| compound | theory | remark | static dielectric constant |
|---|---|---|---|
| amorphous In56Ga30Zn14 oxide | DFT-r2SCAN | a learned potential made the glass | 14.016 |
| amorphous HfO2-ZrO2-Al2O3 (32.2 mol% ZrO2 and 11.1 mol% Al2O3, balance HfO2) | DFT-r2SCAN | a learned potential made the glass | 19.860 |
| amorphous La2O3/Al2O3-doped HfO2 (18 mol% La2O3 and 6.2 mol% Al2O3) | DFT-r2SCAN | a learned potential made the glass | 20.364 |
| amorphous Si39Ge31Te30 | DFT-r2SCAN | a learned potential made the glass | 19.541 |
| amorphous Ge36Se34Te30 | DFT-r2SCAN | a learned potential made the glass | 17.7 |
| amorphous Si0.4Al0.38B0.22O1.3N0.27 | DFT-r2SCAN | a learned potential made the glass | 5.831 |
| amorphous Te59Si41 | DFT-r2SCAN | a learned potential made the glass | 11.785 |